First-principles data

| Crystal | Symmetry | System | Functional | Lowest energy change on exchanging the positions of two dissimilar atoms [eV] |
|---|---|---|---|---|
| MnAuS2 (manganese gold sulfide) | R-3m, no. 166 | elements: metals | DFT (r2SCAN) | 1.73 |
| NbMnSi (niobium manganese silicide) | P-62m, no. 189 | - | DFT (r2SCAN) | 1.71 |